Calculated properties

Task: estimate the r2SCAN meta-GGA result for Ta$_2$Fe$_3$AlSb [Pnma, #62].
Answer: bulk modulus 209 GPa